formula & space group & functional & NLO coefficient d_powder [pm/V] & maximum SHG coefficient d for parallel pump and harmonic polarizations [pm/V] & Miller coefficient [pm/V] \\
\hline
AgInGeSe4 & I-4, tetragonal & r²SCAN & 40.0 & 54.7 & 0.177 \\